Computed values

## Ba₂PbNpO₆ (space group C2/m, #12)
r2SCAN results
volume of the unit cell: 348.2 Å³
number of formula units Z: 2
volume per atom: 17.41 Å³

## SnBiSbTe4 (space group R3m)
rev-vdW-DF2 results
volume of the unit cell (hexagonal axes, 21 atoms): 700.4 Å³

## Ra₆TmAc(BO₃)₆ (space group R3̄, #148)
r2SCAN results
volume of the unit cell (hexagonal axes, 96 atoms): 1504 Å³

## Pt₂Cu₅Ni (space group I4/mmm, #139)
EAM (force field) results
volume of the unit cell (Z = 2): 187.8 Å³

## Li2Cu2HfS4 (space group P222)
PBE results
volume of the unit cell (9 atoms): 178.9 Å³

## HfMn₃ (space group P3m1, #156)
r2SCAN results
volume of the unit cell (12 atoms): 186.7 Å³
volume per atom: 15.56 Å³

## Pu₂BrCl₅ (space group Pm, #6)
r2SCAN+rVV10 results
volume of the unit cell: 204.1 Å³
number of formula units Z: 1
volume per atom: 25.51 Å³

## CeIrPb (space group P6̄2m, #189)
r2SCAN results
volume of the unit cell: 206.1 Å³
number of atoms in the cell: 9

## NaCl-type CaSe
BLYP results
volume of the unit cell: 220.3 Å³
number of formula units Z: 4

## In₃Al₂AsSb₄ (space group R3m, #160)
HSE12 results
volume of the unit cell (hexagonal axes): 933.7 Å³
number of formula units Z: 3

## Pd₅SbAs (space group P4/mmm, #123)
r2SCAN results
volume of the unit cell (Z = 1): 115.0 Å³

## ordered SnS₀.₅Se₀.₅ (space group Pmn2₁, #31)
rev-vdW-DF2 results
volume of the unit cell (8 atoms): 207.4 Å³

## MgCuP (space group Pnma, #62)
HSEsol results
volume of the unit cell: 174.1 Å³
number of atoms in the cell: 12
volume per atom: 14.51 Å³

## Ba₃Ti₂O₇ (space group Imm2, #44)
r2SCAN results
volume of the unit cell (24 atoms): 344.2 Å³

## Cu₂AuBi (space group F4̄3m, #216)
r2SCAN results
volume of the unit cell: 287.0 Å³
number of atoms in the cell: 16

## MgNiN (space group P4/mmm, #123)
r2SCAN results
volume of the unit cell: 34.47 Å³
number of atoms in the cell: 3
volume per atom: 11.49 Å³

## RuCu₅Al (space group R3m, #160)
r2SCAN results
volume of the unit cell (hexagonal axes): 259.0 Å³
number of formula units Z: 3

## Ca23HgSn4O32 (space group Cmmm)
r2SCANh results
volume of the unit cell: 1720 Å³
number of atoms in the cell: 120

## InBi₂Te₄ (space group Pbam, #55)
r2SCAN results
remark: doubtful: it relaxed to a cell whose proportions differ from the given one's by over 8%
volume of the unit cell (Z = 2): 495.8 Å³

## VAs (space group I41md)
r2SCAN results
volume of the unit cell: 119.6 Å³
number of atoms in the cell: 8
volume per atom: 14.95 Å³

## Fe₂TeS₆ (space group P4₂/mnm, #136)
r2SCAN results
volume of the unit cell: 352.6 Å³
number of atoms in the cell: 18

## sinoite (Si₂N₂O)
LDA results
volume of the unit cell: 236.6 Å³
number of formula units Z: 4

## La₂Te₃ (space group Fddd, #70)
r2SCAN results
volume of the unit cell (Z = 16): 3355 Å³

## CaZrN2 (space group R-3m)
r2SCAN results
volume of the unit cell (hexagonal axes, 12 atoms): 160.0 Å³
volume per atom: 13.33 Å³